Crystal; Symmetry; Theory; Result
monolayer WSeTe stacked on monolayer MoTeSe; -; HSE06 with r2SCAN's spin-orbit shift; "calculated Eg(MoTeSe) 1.59 eV; calculated Eg(WSeTe) 1.49 eV"
Mn2AsTe2; R-3m, rhombohedral; r2SCAN+rVV10; "mean net atomic charge of Mn from Bader analysis 0.91 e; mean net atomic charge of As from Bader analysis -0.93 e; mean net atomic charge of Te from Bader analysis -0.44 e"